Simulation summary

| Formula | Space group | Case | Theory | Result |
|---|---|---|---|---|
| H2 Mg2 O3 | No. 164 | under uniaxial strain of -2% in the [11-20] direction | rVV10 | energy difference ΔE with respect to the unstrained lattice 2.201 meV atom⁻¹; applied uniaxial stress (σ > 0 for tension) -3.835 GPa |
| Ag1 Cl3 K1 Li1 | No. 11 | - | r2SCAN+rVV10 shifted to the HSE06 gap | static refractive index n(0) 1.72; high-frequency dielectric constant 2.97; refractive index at 589 nm 1.75; static electronic birefringence 0.026; birefringence at 589 nm 0.029; Abbe coefficient 40 |